Calculated properties

With r²SCAN, we obtain for TiNb4C5 (No. 166) a volume of the conventional unit cell (hexagonal axes) of 331.3 Å³, a number of atoms in the cell of 30 and a volume per atom of 11.04 Å³.